{"formula": "chromium antimony triselenide (CrSbSe3)", "sg": "Pnma", "xc": "r²SCAN+rVV10", "m_e* along a [mₑ]": 0.85, "electron effective mass along [010] [mₑ]": 1.4, "electron effective mass along c [mₑ]": 1.7}
{"formula": "Rb3Ag2CaF9", "sg": "P-3m1", "xc": "DFT (r2SCAN)", "m_n* parallel to the (001) plane [mₑ]": 3.0, "electron effective mass along c [mₑ]": 19}
{"formula": "Ce2PoO6", "sg": "P-3m1", "xc": "DFT (r2SCAN)", "m_n* parallel to the (001) plane [mₑ]": 9.9}
{"formula": "Ho1 Rb2 Sm1 Te4", "sg": "P2/m", "xc": "r²SCAN+rVV10", "electron effective mass along [010] [mₑ]": 0.42, "m_e* along a [mₑ]": 0.46, "electron effective mass perpendicular to the ab plane [mₑ]": 0.75}